r2SCAN gives RuAgF6 (No. 163) an isochoric heat capacity (50 K) of 53.6 J/(mol K), an isochoric heat capacity (100 K) of 95.2 J/(mol K), an isochoric heat capacity (200 K) of 142.4 J/(mol K), an isochoric heat capacity (298 K) of 165.6 J/(mol K), an isochoric heat capacity (600 K) of 189.6 J/(mol K) and an isochoric heat capacity (1000 K) of 196.0 J/(mol K). r2SCAN gives BeZn3S4 (No. 121) an isochoric heat capacity (50 K) of 36.8 J/(mol K), an isochoric heat capacity (100 K) of 86.4 J/(mol K), an isochoric heat capacity (200 K) of 147.2 J/(mol K), an isochoric heat capacity (298 K) of 172.0 J/(mol K), an isochoric heat capacity (600 K) of 192.0 J/(mol K) and an isochoric heat capacity (1000 K) of 196.8 J/(mol K). r2SCAN predicts that Mg2CaAsP (No. 156) has an isochoric heat capacity (50 K) of 21.5 J/(mol K), an isochoric heat capacity (100 K) of 63.5 J/(mol K), an isochoric heat capacity (200 K) of 102.0 J/(mol K), an isochoric heat capacity (298 K) of 113.5 J/(mol K), an isochoric heat capacity (600 K) of 121.5 J/(mol K) and an isochoric heat capacity (1000 K) of 123.5 J/(mol K). r2SCAN gives Ga4Ti2Er (No. 139) an isochoric heat capacity (50 K) of 52.5 J/(mol K), an isochoric heat capacity (100 K) of 112.7 J/(mol K), an isochoric heat capacity (200 K) of 154.0 J/(mol K), an isochoric heat capacity (298 K) of 164.5 J/(mol K), an isochoric heat capacity (600 K) of 172.2 J/(mol K) and an isochoric heat capacity (1000 K) of 173.6 J/(mol K).